First-principles data

- ZrNb12N [I4/mmm]: r2SCAN mean atomic volume 17 Å³/atom
- C4H8CuN2O4 [P21/c], at 4 GPa: r2SCAN+rVV10 magnetic moment per atom 0.1 μB per atom
- Hg2AsI2 [P-1]: PET-OMat-S+D3(BJ) (machine-learned potential) VRH shear modulus G 7.79 GPa, Young's modulus (Voigt–Reuss–Hill average) 20.11 GPa, Poisson's ratio ν_H in the Hill approximation 0.291, longitudinal acoustic velocity (polycrystalline average) 1.901 km/s, v_t (polycrystal) 1.032 km/s, Debye temperature from elastic wave velocities 106.7 K
- Ba4SrF10 [I4/m]: r2SCAN shifted to the HSE06 gap direct absorption onset at α = 1 μm⁻¹ 8.89 eV, calculated E_onset − E_g 0.14 eV, direct absorption onset at α = 10 μm⁻¹ 9.47 eV, direct absorption coefficient at 589 nm 0.00 per μm, ideal solar cell efficiency η (thickness L = 0.5 μm, direct absorption) 0.0 %
- Ca3La3Pd4 [Amm2]: r2SCAN resistivity–mean free path product along the worst axis 34.4 ×10⁻¹⁶ Ω m²
- Ti3CSb [Cmcm]: r2SCAN bulk elastic modulus 144 GPa
- ScNbFeRu [P4mm]: r2SCAN modulus of rigidity 83.8 GPa, E 214 GPa, Poisson coefficient 0.28, theoretical density 7.90 g cm⁻³, K 162 GPa, universal elastic anisotropy (A_U) 0.40
- Ca2Ru2CAs2 [C2/m]: r2SCAN DOS(E_F) 0.47 per eV per atom
- Ca2Hf5O12 [P1]: HSE06 calculated VBM–CBM gap 6.3 eV
- La8Ir3AsTe4 [R-3m]: r2SCAN+rVV10 DOS(E_F) 0.57 per eV per atom
- CaNi5 [Imma]: r2SCAN unscreened Drude plasma frequency ħω_p 4.43 eV, minimum Drude plasma frequency over polarization directions 4.21 eV, lowest plasmon excitation energy 8.01 eV, plasmonic figure of merit −ε′/ε″ at 633 nm 0.41, solar energy absorption of an opaque layer 36 %, visible transmittance T_vis at a film thickness of 10 nm 25 %
- Ce4TiO4S4 [C2/m]: r2SCAN electric field gradient V_zz at Ti -9.14 ×10²¹ V/m², η_Q(Ti) 0.08, abs(C_Q) for Ti 54.6 MHz, highest NQR transition frequency for Ti 11.7 MHz
- Am2O2Br [C2/m]: r2SCAN 44 component of the elastic stiffness tensor in Voigt notation 23.4 GPa, 55 component of the elastic stiffness tensor in Voigt notation 15.0 GPa, 66 component of the elastic stiffness tensor in Voigt notation 21.3 GPa, 15 component of the elastic stiffness tensor in Voigt notation 8.8 GPa, 25 component of the elastic stiffness tensor in Voigt notation 4.8 GPa, 35 component of the elastic stiffness tensor in Voigt notation -2.6 GPa
- BaRh2Ge2 [I4/mmm], conduction electrons: HSE06+SOC peak thermoelectric power factor per relaxation time at 300 K 0.0034 ×10¹⁰ W/(m K² s), peak thermoelectric power factor per relaxation time at 600 K 0.064 ×10¹⁰ W/(m K² s), peak thermoelectric power factor per relaxation time at 900 K 0.36 ×10¹⁰ W/(m K² s)
- monoclinic BIT, v(Bi), site 2a at 0.45 0.25 0.74, in the growth that favours it most: r2SCAN with HSE06 band edges formation energy with the Fermi level at midgap 0.68 eV
- ScZrTi2P2 [I4mm]: AM05 DOS within ~0.4 eV of E_F 0.746 states/eV per atom
- BaIn2As2 [P63/mmc]: r2SCAN+rVV10 CIELAB lightness L* 71, CIELAB a* (+ red, − green) -1, colour coordinate b* -5, C* (CIELAB color) 5
- PbAu2O4 [P21/m], no spin: r2SCAN+rVV10 calculated direct gap E_g^dir 1.35 eV
- rock-salt MgSe [Fm-3m]: PET-OMAD-S (machine-learned potential) mean atomic volume 20 Å³/atom
- CaCu3O(PO4)3 [P21/m]: r2SCAN shifted to the HSE06 gap calculated E_onset − E_g 0.05 eV, direct absorption onset at α = 10 μm⁻¹ 1.31 eV, direct absorption coefficient at 589 nm 34 per μm, ideal solar cell efficiency η (thickness L = 0.5 μm, direct absorption) 28.4 %
- LaYCu2Ga2 [P-3m1]: r2SCAN bulk elastic modulus 80 GPa
- CdNi(TeO3)2 [P1]: r2SCAN+U electric field gradient V_zz at Cd 10.3 ×10²¹ V/m², η_Q(Cd) 0.47, electric field gradient V_zz at Ni -2.65 ×10²¹ V/m², η_Q(Ni) 0.85, abs(C_Q) for Ni 10.4 MHz, highest NQR transition frequency for Ni 5.79 MHz
- RbAg2TlSe2 [Pmma]: B3PW91 calculated VBM–CBM gap 1.4 eV
- CuAu-ordered Ga2SbAs [P-4m2], As(Ga), in the growth that favours it most: r2SCAN+rVV10 with HSE06 band edges (remark: further charges may be stable) formation energy with the Fermi level at midgap 1.82 eV